Computed values

According to r2SCAN meta-GGA, K3TlAc2O6 (space group #12) has a nearest neighbours (Tl–O) of 2.39 Å, a nearest neighbours (Ac–O) of 2.53 Å and a nearest neighbours (K–O) of 2.75 Å.